{"formula": "monoclinic GeAs", "sg": "C2/m", "xc": "r2SCAN+rVV10", "S_vib at 50 K [J/(mol K)]": 8.0, "S_vib at 100 K [J/(mol K)]": 23.0, "S_vib at 200 K [J/(mol K)]": 48.6, "S_vib at 298 K [J/(mol K)]": 66.4, "S_vib at 600 K [J/(mol K)]": 100.0, "S_vib at 1000 K [J/(mol K)]": 125.2}
{"formula": "Al7Cu16Er6", "sg": "Fm-3m", "xc": "r2SCAN", "S_vib at 50 K [J/(mol K)]": 90, "S_vib at 100 K [J/(mol K)]": 322, "S_vib at 200 K [J/(mol K)]": 705, "S_vib at 298 K [J/(mol K)]": 966, "S_vib at 600 K [J/(mol K)]": 1453, "S_vib at 1000 K [J/(mol K)]": 1818}
{"formula": "Rb2SrP2O7", "sg": "C2/c", "xc": "r2SCAN", "S_vib at 50 K [J/(mol K)]": 40, "S_vib at 100 K [J/(mol K)]": 107, "S_vib at 200 K [J/(mol K)]": 212, "S_vib at 298 K [J/(mol K)]": 290, "S_vib at 600 K [J/(mol K)]": 460, "S_vib at 1000 K [J/(mol K)]": 600}
{"formula": "CoSr2Si2O7", "sg": "P-421m", "xc": "r2SCAN+U", "S_vib at 50 K [J/(mol K)]": 18, "S_vib at 100 K [J/(mol K)]": 67, "S_vib at 200 K [J/(mol K)]": 161, "S_vib at 298 K [J/(mol K)]": 238, "S_vib at 600 K [J/(mol K)]": 408, "S_vib at 1000 K [J/(mol K)]": 550}
{"formula": "BaCaAs2", "sg": "P-6m2", "xc": "r2SCAN+rVV10", "S_vib at 50 K [J/(mol K)]": 21.2, "S_vib at 100 K [J/(mol K)]": 61.2, "S_vib at 200 K [J/(mol K)]": 119.2, "S_vib at 298 K [J/(mol K)]": 156.8, "S_vib at 600 K [J/(mol K)]": 225.2, "S_vib at 1000 K [J/(mol K)]": 275.6}
{"formula": "Pr2O2Te", "sg": "I4/mmm", "xc": "r2SCAN", "S_vib at 50 K [J/(mol K)]": 20.0, "S_vib at 100 K [J/(mol K)]": 55.5, "S_vib at 200 K [J/(mol K)]": 111.5, "S_vib at 298 K [J/(mol K)]": 152.5, "S_vib at 600 K [J/(mol K)]": 233.5, "S_vib at 1000 K [J/(mol K)]": 296.0}
{"formula": "Ba2Cu2O3", "sg": "C2/m", "xc": "r2SCAN", "S_vib at 50 K [J/(mol K)]": 33.6, "S_vib at 100 K [J/(mol K)]": 89.6, "S_vib at 200 K [J/(mol K)]": 173.6, "S_vib at 298 K [J/(mol K)]": 231.7, "S_vib at 600 K [J/(mol K)]": 344.4, "S_vib at 1000 K [J/(mol K)]": 431.2}
{"formula": "MnMgGe2O6", "sg": "C2/c", "xc": "r2SCAN+U", "S_vib at 50 K [J/(mol K)]": 8, "S_vib at 100 K [J/(mol K)]": 37, "S_vib at 200 K [J/(mol K)]": 109, "S_vib at 298 K [J/(mol K)]": 174, "S_vib at 600 K [J/(mol K)]": 320, "S_vib at 1000 K [J/(mol K)]": 440}
{"formula": "Al2Mg2Se4S", "sg": "P-3m1", "xc": "r2SCAN+rVV10", "S_vib at 50 K [J/(mol K)]": 27.9, "S_vib at 100 K [J/(mol K)]": 87.3, "S_vib at 200 K [J/(mol K)]": 193.5, "S_vib at 298 K [J/(mol K)]": 270.9, "S_vib at 600 K [J/(mol K)]": 420.3, "S_vib at 1000 K [J/(mol K)]": 532.8}
{"formula": "Pd21Mn11", "sg": "P4/mmm", "xc": "r2SCAN", "S_vib at 50 K [J/(mol K)]": 102, "S_vib at 100 K [J/(mol K)]": 381, "S_vib at 200 K [J/(mol K)]": 829, "S_vib at 298 K [J/(mol K)]": 1126, "S_vib at 600 K [J/(mol K)]": 1670, "S_vib at 1000 K [J/(mol K)]": 2074}
{"formula": "GdSr2O4", "sg": "Pbam", "xc": "r2SCAN", "S_vib at 50 K [J/(mol K)]": 13.3, "S_vib at 100 K [J/(mol K)]": 49.7, "S_vib at 200 K [J/(mol K)]": 123.9, "S_vib at 298 K [J/(mol K)]": 182.0, "S_vib at 600 K [J/(mol K)]": 295.4, "S_vib at 1000 K [J/(mol K)]": 382.9}
{"formula": "Zr2O9As2", "sg": "C2/m", "xc": "r2SCAN", "S_vib at 50 K [J/(mol K)]": 17, "S_vib at 100 K [J/(mol K)]": 64, "S_vib at 200 K [J/(mol K)]": 162, "S_vib at 298 K [J/(mol K)]": 247, "S_vib at 600 K [J/(mol K)]": 434, "S_vib at 1000 K [J/(mol K)]": 589}